First-principles data

formula; symmetry; method; remark; result
GeAs4Se8; F-43m, No. 216; r2SCAN; signs depend on the cell's orientation; SHG coefficient d14 -52.1 pm/V
CuCd2GaTe4; I-42m; r2SCAN; signs depend on the cell's orientation; SHG coefficient d14 119 pm/V
In2Se3 (indium selenide); I41md, No. 109; r2SCAN; signs depend on the cell's orientation; "SHG coefficient d33 12.4 pm/V; SHG coefficient d31 -3.29 pm/V"
Rb2PbO3 (rubidium lead oxide); Cmc21, No. 36; r2SCAN; signs depend on the cell's orientation; "SHG coefficient d32 -4.77 pm/V; SHG coefficient d33 3.04 pm/V; SHG coefficient d31 2.65 pm/V"
ZnInGaSe2S2; P1, No. 1; r2SCAN; signs depend on the cell's orientation; "SHG coefficient d14 25.1 pm/V; SHG coefficient d31 -3.77 pm/V; SHG coefficient d32 2.90 pm/V; SHG coefficient d23 2.85 pm/V; SHG coefficient d16 -2.25 pm/V; SHG coefficient d11 2.03 pm/V"
κ-Ga2O3; -; r2SCAN; signs depend on the cell's orientation; "SHG coefficient d33 0.41 pm/V; SHG coefficient d32 -0.24 pm/V; SHG coefficient d31 -0.22 pm/V"
TlAgTeO3; Iba2, No. 45; r2SCAN; signs depend on the cell's orientation; "SHG coefficient d31 7.97 pm/V; SHG coefficient d33 -4.39 pm/V; SHG coefficient d32 2.00 pm/V"
Li2SrSiO4; P3121, No. 152; r2SCAN; signs depend on the cell's orientation; SHG coefficient d11 0.17 pm/V
SrAg2SiSe4; I222; r2SCAN; signs depend on the cell's orientation; SHG coefficient d14 -3.72 pm/V
Tl2MoO4 (thallium molybdenum oxide); C2, No. 5; r2SCAN; signs depend on the cell's orientation; "SHG coefficient d16 3.93 pm/V; SHG coefficient d23 -2.01 pm/V; SHG coefficient d22 -1.82 pm/V; SHG coefficient d14 0.36 pm/V"
Rb3BiO3; P213; r2SCAN; signs depend on the cell's orientation; SHG coefficient d14 -0.11 pm/V
SrGeTeO6; P312, No. 149; r2SCAN; signs depend on the cell's orientation; SHG coefficient d22 -1.20 pm/V
LaBiO2S; P3m1, No. 156; r2SCAN; signs depend on the cell's orientation; "SHG coefficient d31 17.5 pm/V; SHG coefficient d22 14.4 pm/V; SHG coefficient d33 2.00 pm/V"
MgGaAlTe4 (magnesium gallium aluminum telluride); I-4, No. 82; r2SCAN; signs depend on the cell's orientation; "SHG coefficient d14 50.9 pm/V; SHG coefficient d31 -9.94 pm/V"
BiAlTeCl4; I-4; r2SCAN; signs depend on the cell's orientation; "SHG coefficient d31 -1.90 pm/V; SHG coefficient d14 -0.48 pm/V"
BiScS3; R3c; r2SCAN; signs depend on the cell's orientation; "SHG coefficient d33 -8.24 pm/V; SHG coefficient d31 0.91 pm/V; SHG coefficient d22 0.22 pm/V"
GaAl4Sb5 (gallium aluminum antimonide); Imm2, No. 44; r2SCAN; signs depend on the cell's orientation; "SHG coefficient d31 92.5 pm/V; SHG coefficient d32 -87.5 pm/V; SHG coefficient d33 2.32 pm/V"
GaAlS3 (gallium aluminum sulfide); Cc, No. 9; r2SCAN; signs depend on the cell's orientation; "SHG coefficient d11 -5.31 pm/V; SHG coefficient d31 -5.23 pm/V; SHG coefficient d32 -4.65 pm/V; SHG coefficient d33 4.18 pm/V; SHG coefficient d12 2.69 pm/V; SHG coefficient d13 1.83 pm/V"
Cd3ZnTe4; P-43m; r2SCAN; signs depend on the cell's orientation; SHG coefficient d14 64.6 pm/V
BaB2S4; Cc, No. 9; r2SCAN; signs depend on the cell's orientation; "SHG coefficient d12 -8.20 pm/V; SHG coefficient d13 5.66 pm/V; SHG coefficient d31 -5.24 pm/V; SHG coefficient d33 4.58 pm/V; SHG coefficient d11 3.65 pm/V; SHG coefficient d32 -0.23 pm/V"
SrLa2Se4 (strontium lanthanum selenide); I-42d, No. 122; r2SCAN; signs depend on the cell's orientation; SHG coefficient d14 7.54 pm/V
MgCd2O3 (magnesium cadmium oxide); Cmc21, No. 36; r2SCAN; signs depend on the cell's orientation; "SHG coefficient d33 -24.6 pm/V; SHG coefficient d31 6.40 pm/V; SHG coefficient d32 4.33 pm/V"
CuZn2AlSe4 (copper zinc aluminum selenide); I-42m, No. 121; r2SCAN; signs depend on the cell's orientation; SHG coefficient d14 -13.5 pm/V
Y2CrO6; I-42m; r2SCAN; signs depend on the cell's orientation; SHG coefficient d14 -0.11 pm/V